Computed values

r²SCAN run on AuPtPdHf (#119) finished: highest phonon energy = 22 meV
r²SCAN run on Sc₄GeTe₃ (#65) finished: highest phonon energy = 29 meV
r²SCAN run on Zn₂AuRh (#123) finished: highest phonon energy = 27 meV
PBEsol + SOC run on TlHf₂C MAX phase finished: highest phonon energy = 78 meV
PBEsol + SOC run on B20 SnRh finished: highest phonon energy = 27 meV
PBEsol + SOC run on BiBa₂Sb₂ (#71) finished: highest phonon energy = 16 meV
r²SCAN run on SmAu2Si2 (I4/mmm) finished: highest phonon energy = 57 meV
r²SCAN run on ZnRh₂Mo (#123) finished: highest phonon energy = 32 meV